Formula & Space group & Theory & Result \\
\hline
tetragonal K4InI5 & I4/mmm, tetragonal & DFT-HSE06 & theoretical least direct gap 2.48 eV; theoretical band gap with spin-orbit coupling 2.40 eV; theoretical least direct gap with spin-orbit coupling 2.40 eV \\
monoclinic Sr2AgAuO4 & C2/m, monoclinic & DFT-HSE06 & theoretical band gap 2.58 eV \\
RhPd9Pt2 & P4/mmm & DFT-r2SCAN & magnetic moment 0.45 μB per atom \\
rhombohedral NpC & R-3m, rhombohedral & DFT-r2SCAN & sizes of spin moments (with spin-orbit coupling, Np) 2.53 μB; sizes of spin moments (with spin-orbit coupling, C) 0.25 μB; net spin moment (with spin-orbit coupling) 2.86 μB per formula unit \\